{"compound": "Ca4N2S", "space_group": "Cmcm, orthorhombic", "method": "r²SCAN", "root mean square displacement (RMSD) of S along the crystallographic a axis at 298 K [Å]": 0.081, "square root of the b-axis mean-square displacement of S at 298 K [Å]": 0.093, "rms vibrational amplitude of sulfur in the c direction at 298 K [Å]": 0.109}
{"compound": "CoPO4", "space_group": "Pnma", "method": "r2SCAN+U", "root mean square displacement (RMSD) of O along the crystallographic a axis at 298 K [Å]": 0.082, "square root of the b-axis mean-square displacement of O at 298 K [Å]": 0.087, "rms vibrational amplitude of oxygen in the c direction at 298 K [Å]": 0.082}
{"compound": "La2BaSe4", "space_group": "Pnma, orthorhombic", "method": "r2SCAN+rVV10", "root mean square displacement (RMSD) of Ba along the crystallographic a axis at 298 K [Å]": 0.106, "square root of the b-axis mean-square displacement of Ba at 298 K [Å]": 0.097, "rms vibrational amplitude of barium in the c direction at 298 K [Å]": 0.106, "root mean square displacement (RMSD) of La along the crystallographic a axis at 298 K [Å]": 0.099, "square root of the b-axis mean-square displacement of La at 298 K [Å]": 0.086, "rms vibrational amplitude of lanthanum in the c direction at 298 K [Å]": 0.100}
{"compound": "AlCaLiN2", "space_group": "P21/c, monoclinic", "method": "r²SCAN", "root mean square displacement (RMSD) of Li along the crystallographic a axis at 298 K [Å]": 0.090, "square root of the b-axis mean-square displacement of Li at 298 K [Å]": 0.111, "rms vibrational amplitude of lithium in the c direction at 298 K [Å]": 0.091, "root mean square displacement (RMSD) of Ca along the crystallographic a axis at 298 K [Å]": 0.077, "square root of the b-axis mean-square displacement of Ca at 298 K [Å]": 0.073, "rms vibrational amplitude of calcium in the c direction at 298 K [Å]": 0.069}
{"compound": "LuMoO4", "space_group": "C2/c", "method": "r2SCAN+U", "root mean square displacement (RMSD) of Lu along the crystallographic a axis at 298 K [Å]": 0.065, "square root of the b-axis mean-square displacement of Lu at 298 K [Å]": 0.062, "rms vibrational amplitude of lutetium in the c direction at 298 K [Å]": 0.066, "root mean square displacement (RMSD) of Mo along the crystallographic a axis at 298 K [Å]": 0.058, "square root of the b-axis mean-square displacement of Mo at 298 K [Å]": 0.061, "rms vibrational amplitude of molybdenum in the c direction at 298 K [Å]": 0.053}
{"compound": "CoP2O6", "space_group": "C2/c", "method": "r2SCAN+U", "root mean square displacement (RMSD) of Co along the crystallographic a axis at 298 K [Å]": 0.071, "square root of the b-axis mean-square displacement of Co at 298 K [Å]": 0.081, "rms vibrational amplitude of cobalt in the c direction at 298 K [Å]": 0.078, "root mean square displacement (RMSD) of P along the crystallographic a axis at 298 K [Å]": 0.068, "square root of the b-axis mean-square displacement of P at 298 K [Å]": 0.077, "rms vibrational amplitude of phosphorus in the c direction at 298 K [Å]": 0.066}
{"compound": "TiHf2S6", "space_group": "C2/m, monoclinic", "method": "r2SCAN+rVV10", "root mean square displacement (RMSD) of S along the crystallographic a axis at 298 K [Å]": 0.093, "square root of the b-axis mean-square displacement of S at 298 K [Å]": 0.082, "rms vibrational amplitude of sulfur in the c direction at 298 K [Å]": 0.090}
{"compound": "LaCaSrSbO6", "space_group": "Pc, monoclinic", "method": "r²SCAN", "root mean square displacement (RMSD) of Sr along the crystallographic a axis at 298 K [Å]": 0.083, "square root of the b-axis mean-square displacement of Sr at 298 K [Å]": 0.083, "rms vibrational amplitude of strontium in the c direction at 298 K [Å]": 0.085, "root mean square displacement (RMSD) of Ca along the crystallographic a axis at 298 K [Å]": 0.071, "square root of the b-axis mean-square displacement of Ca at 298 K [Å]": 0.070, "rms vibrational amplitude of calcium in the c direction at 298 K [Å]": 0.072}